DFT results

compound; space group; method; result
Sr₂AuGa₂; No. 12; r2SCAN meta-GGA; "PDOS(E_F) of strontium 4d orbitals per eV per atom of Sr 0.43; PDOS(E_F) of gold 5d orbitals per eV per atom of Au 0.081; PDOS(E_F) of gallium 4s orbitals per eV per atom of Ga 0.029; PDOS(E_F) of gallium 4p orbitals per eV per atom of Ga 0.74"
CaLaMg2Au4; P4/mmm; r2SCAN meta-GGA; "PDOS(E_F) of calcium 3d orbitals per eV per atom of Ca 0.61; PDOS(E_F) of lanthanum 5d orbitals per eV per atom of La 1.30; PDOS(E_F) of lanthanum 4f orbitals per eV per atom of La 0.12; PDOS(E_F) of gold 5d orbitals per eV per atom of Au 0.061"
Fe₂Co; No. 139; r2SCAN meta-GGA; "PDOS(E_F) of iron 3d orbitals per eV per atom of Fe 0.27; PDOS(E_F) of cobalt 3d orbitals per eV per atom of Co 0.11"
La₂Rh₄GaSn₃; No. 115; r2SCAN meta-GGA; "PDOS(E_F) of lanthanum 5d orbitals per eV per atom of La 0.90; PDOS(E_F) of lanthanum 4f orbitals per eV per atom of La 0.097; PDOS(E_F) of rhodium 4d orbitals per eV per atom of Rh 0.54; PDOS(E_F) of gallium 4s orbitals per eV per atom of Ga 0.045; PDOS(E_F) of gallium 4p orbitals per eV per atom of Ga 0.62; PDOS(E_F) of tin 5s orbitals per eV per atom of Sn 0.045"
Au₂AgIn; No. 225; r2SCAN meta-GGA; "PDOS(E_F) of gold 5d orbitals per eV per atom of Au 0.073; PDOS(E_F) of silver 4d orbitals per eV per atom of Ag 0.053; PDOS(E_F) of indium 5s orbitals per eV per atom of In 0.13; PDOS(E_F) of indium 5p orbitals per eV per atom of In 0.39"
Y₂ScSb₂; No. 127; r2SCAN+rVV10; "PDOS(E_F) of yttrium 4d orbitals per eV per atom of Y 0.66; PDOS(E_F) of scandium 3d orbitals per eV per atom of Sc 1.08; PDOS(E_F) of antimony 5s orbitals per eV per atom of Sb 0.005; PDOS(E_F) of antimony 5p orbitals per eV per atom of Sb 0.042"
Au₄SnBi; No. 216; r2SCAN meta-GGA; "PDOS(E_F) of gold 5d orbitals per eV per atom of Au 0.056; PDOS(E_F) of tin 5s orbitals per eV per atom of Sn 0.11; PDOS(E_F) of tin 5p orbitals per eV per atom of Sn 0.33; PDOS(E_F) of bismuth 6s orbitals per eV per atom of Bi 0.024; PDOS(E_F) of bismuth 6p orbitals per eV per atom of Bi 0.55"
GdPa2O6; Immm; r2SCAN meta-GGA; "PDOS(E_F) of gadolinium 5d orbitals per eV per atom of Gd 0.055; PDOS(E_F) of gadolinium 4f orbitals per eV per atom of Gd 0.042; PDOS(E_F) of protactinium 6d orbitals per eV per atom of Pa 0.061; PDOS(E_F) of protactinium 5f orbitals per eV per atom of Pa 1.44; PDOS(E_F) of oxygen 2p orbitals per eV per atom of O 0.017"
CuAsTe; C2/m; r2SCAN meta-GGA; "PDOS(E_F) of copper 3d orbitals per eV per atom of Cu 0.12; PDOS(E_F) of arsenic 4s orbitals per eV per atom of As 0.024; PDOS(E_F) of arsenic 4p orbitals per eV per atom of As 0.33; PDOS(E_F) of tellurium 5s orbitals per eV per atom of Te 0.011; PDOS(E_F) of tellurium 5p orbitals per eV per atom of Te 0.50"
Tl₃Cr₂Cl₇; No. 139; r2SCAN+U+rVV10; "PDOS(E_F) of thallium 6s orbitals per eV per atom of Tl 0.003; PDOS(E_F) of thallium 6p orbitals per eV per atom of Tl 0.008; PDOS(E_F) of chromium 3d orbitals per eV per atom of Cr 0.68; PDOS(E_F) of chlorine 3p orbitals per eV per atom of Cl 0.053"
Ca₂Mg₃Ir; No. 194; r2SCAN meta-GGA; "PDOS(E_F) of calcium 3d orbitals per eV per atom of Ca 0.68; PDOS(E_F) of iridium 5d orbitals per eV per atom of Ir 0.68"
WMo₂Te₂Se₂S₂; No. 156; r2SCAN+rVV10; "PDOS(E_F) of tungsten 5d orbitals per eV per atom of W 0.073; PDOS(E_F) of molybdenum 4d orbitals per eV per atom of Mo 0.014; PDOS(E_F) of tellurium 5s orbitals per eV per atom of Te 0.00; PDOS(E_F) of tellurium 5p orbitals per eV per atom of Te 0.097; PDOS(E_F) of selenium 4p orbitals per eV per atom of Se 0.00; PDOS(E_F) of sulfur 3p orbitals per eV per atom of S 0.002"
ZrIrSi; No. 62; r2SCAN meta-GGA; "PDOS(E_F) of zirconium 4d orbitals per eV per atom of Zr 0.87; PDOS(E_F) of iridium 5d orbitals per eV per atom of Ir 0.49; PDOS(E_F) of silicon 3p orbitals per eV per atom of Si 0.20"
HfTiPdAu; No. 99; r2SCAN meta-GGA; "PDOS(E_F) of hafnium 5d orbitals per eV per atom of Hf 0.53; PDOS(E_F) of titanium 3d orbitals per eV per atom of Ti 0.85; PDOS(E_F) of palladium 4d orbitals per eV per atom of Pd 0.11; PDOS(E_F) of gold 5d orbitals per eV per atom of Au 0.054"
VIr₅; No. 65; r2SCAN meta-GGA; "PDOS(E_F) of vanadium 3d orbitals per eV per atom of V 0.43; PDOS(E_F) of iridium 5d orbitals per eV per atom of Ir 0.55"
Sc₂FeGa₃; No. 194; r2SCAN meta-GGA; "PDOS(E_F) of scandium 3d orbitals per eV per atom of Sc 0.90; PDOS(E_F) of iron 3d orbitals per eV per atom of Fe 1.03; PDOS(E_F) of gallium 4s orbitals per eV per atom of Ga 0.035; PDOS(E_F) of gallium 4p orbitals per eV per atom of Ga 0.16"
BaLa₂Mg₃; No. 123; r2SCAN meta-GGA; "PDOS(E_F) of barium 5d orbitals per eV per atom of Ba 1.35; PDOS(E_F) of lanthanum 5d orbitals per eV per atom of La 1.38; PDOS(E_F) of lanthanum 4f orbitals per eV per atom of La 0.12"
Y₂Ag₃Zn; No. 25; r2SCAN meta-GGA; "PDOS(E_F) of yttrium 4d orbitals per eV per atom of Y 1.15; PDOS(E_F) of silver 4d orbitals per eV per atom of Ag 0.043; PDOS(E_F) of zinc 3d orbitals per eV per atom of Zn 0.008"
SnSbTe₄; No. 12; r2SCAN+rVV10; "PDOS(E_F) of tin 5s orbitals per eV per atom of Sn 0.19; PDOS(E_F) of tin 5p orbitals per eV per atom of Sn 0.094; PDOS(E_F) of antimony 5s orbitals per eV per atom of Sb 0.13; PDOS(E_F) of antimony 5p orbitals per eV per atom of Sb 0.15; PDOS(E_F) of tellurium 5s orbitals per eV per atom of Te 0.023; PDOS(E_F) of tellurium 5p orbitals per eV per atom of Te 0.58"
Zr6Sb2P; P-62m; r2SCAN meta-GGA; "PDOS(E_F) of zirconium 4d orbitals per eV per atom of Zr 1.16; PDOS(E_F) of antimony 5s orbitals per eV per atom of Sb 0.012; PDOS(E_F) of antimony 5p orbitals per eV per atom of Sb 0.12; PDOS(E_F) of phosphorus 3p orbitals per eV per atom of P 0.15"
ScNiB₄; No. 139; r2SCAN meta-GGA; "PDOS(E_F) of scandium 3d orbitals per eV per atom of Sc 0.55; PDOS(E_F) of nickel 3d orbitals per eV per atom of Ni 0.54; PDOS(E_F) of boron 2p orbitals per eV per atom of B 0.11"
Y₂Zn₃Si; No. 25; r2SCAN meta-GGA; "PDOS(E_F) of yttrium 4d orbitals per eV per atom of Y 1.09; PDOS(E_F) of zinc 3d orbitals per eV per atom of Zn 0.015; PDOS(E_F) of silicon 3p orbitals per eV per atom of Si 0.13"
Fe₂Rh₆Ir; No. 12; r2SCAN meta-GGA; "PDOS(E_F) of iron 3d orbitals per eV per atom of Fe 0.62; PDOS(E_F) of rhodium 4d orbitals per eV per atom of Rh 1.10; PDOS(E_F) of iridium 5d orbitals per eV per atom of Ir 0.89"
Cr₄SnGeC₂; No. 187; r2SCAN meta-GGA; "PDOS(E_F) of chromium 3d orbitals per eV per atom of Cr 0.74; PDOS(E_F) of tin 5s orbitals per eV per atom of Sn 0.024; PDOS(E_F) of tin 5p orbitals per eV per atom of Sn 0.23; PDOS(E_F) of germanium 4s orbitals per eV per atom of Ge 0.032; PDOS(E_F) of germanium 4p orbitals per eV per atom of Ge 0.39; PDOS(E_F) of carbon 2p orbitals per eV per atom of C 0.071"
La₂Ni₃ZnGa₄; No. 115; r2SCAN meta-GGA; "PDOS(E_F) of lanthanum 5d orbitals per eV per atom of La 0.95; PDOS(E_F) of lanthanum 4f orbitals per eV per atom of La 0.097; PDOS(E_F) of nickel 3d orbitals per eV per atom of Ni 0.69; PDOS(E_F) of zinc 3d orbitals per eV per atom of Zn 0.020; PDOS(E_F) of gallium 4s orbitals per eV per atom of Ga 0.049; PDOS(E_F) of gallium 4p orbitals per eV per atom of Ga 0.69"
Hf₂Cu₅Zn₅; No. 47; r2SCAN meta-GGA; "PDOS(E_F) of hafnium 5d orbitals per eV per atom of Hf 0.81; PDOS(E_F) of copper 3d orbitals per eV per atom of Cu 0.078; PDOS(E_F) of zinc 3d orbitals per eV per atom of Zn 0.008"
YV₆Sn₂Ge₄; No. 191; r2SCAN meta-GGA; "PDOS(E_F) of yttrium 4d orbitals per eV per atom of Y 0.10; PDOS(E_F) of vanadium 3d orbitals per eV per atom of V 0.48; PDOS(E_F) of tin 5s orbitals per eV per atom of Sn 0.009; PDOS(E_F) of tin 5p orbitals per eV per atom of Sn 0.092; PDOS(E_F) of germanium 4s orbitals per eV per atom of Ge 0.005; PDOS(E_F) of germanium 4p orbitals per eV per atom of Ge 0.037"
Sc₅CSe₅; No. 12; r2SCAN meta-GGA; "PDOS(E_F) of scandium 3d orbitals per eV per atom of Sc 0.50; PDOS(E_F) of carbon 2p orbitals per eV per atom of C 0.036; PDOS(E_F) of selenium 4p orbitals per eV per atom of Se 0.033"
Zr₈ZnSn₂; No. 12; r2SCAN meta-GGA; "PDOS(E_F) of zirconium 4d orbitals per eV per atom of Zr 1.30; PDOS(E_F) of zinc 3d orbitals per eV per atom of Zn 0.023; PDOS(E_F) of tin 5s orbitals per eV per atom of Sn 0.037; PDOS(E_F) of tin 5p orbitals per eV per atom of Sn 0.35"
Cu₂Ge; No. 139; r2SCAN meta-GGA; "PDOS(E_F) of copper 3d orbitals per eV per atom of Cu 0.098; PDOS(E_F) of germanium 4s orbitals per eV per atom of Ge 0.068; PDOS(E_F) of germanium 4p orbitals per eV per atom of Ge 0.38"
Mg₂IrIn; No. 123; r2SCAN meta-GGA; "PDOS(E_F) of iridium 5d orbitals per eV per atom of Ir 0.37; PDOS(E_F) of indium 5s orbitals per eV per atom of In 0.085; PDOS(E_F) of indium 5p orbitals per eV per atom of In 0.43"
Sc3CO2; Immm; r2SCAN meta-GGA; "PDOS(E_F) of scandium 3d orbitals per eV per atom of Sc 0.39; PDOS(E_F) of carbon 2p orbitals per eV per atom of C 0.063; PDOS(E_F) of oxygen 2p orbitals per eV per atom of O 0.038"